HSE06 with r2SCAN's spin-orbit shift gives Mo0.75W0.25S2 on MoSi2N4 a calculated E_g(MoSi2N4) of 2.40 eV and a calculated E_g(Mo0.75W0.25S2) of 2.06 eV.
r2SCAN gives the (10-10) facet of theta-dinickel silicide [P63/mmc] (terminated by half a layer of Ni over NiSi) an outward relaxation of surface Ni atoms relative to the slab center of -0.28 Å.
r2SCAN gives ordered PtGe0.25Si0.75 [Pm] a g(E_F) of 0.23 per eV per atom.
r2SCAN gives Zn2Ir2Co2TaZr [P-4m2] a main component V_zz of the EFG tensor at Zr of 0.64 ×10²¹ V/m², a Zr quadrupolar asymmetry parameter η_Q of 0.00, a modulus of the zirconium nuclear quadrupole coupling e²Qq/h of 2.72 MHz, a frequency of the uppermost Zr NQR line of 0.815 MHz, a main component V_zz of the EFG tensor at Co of -0.55 ×10²¹ V/m² and a Co quadrupolar asymmetry parameter η_Q of 0.74.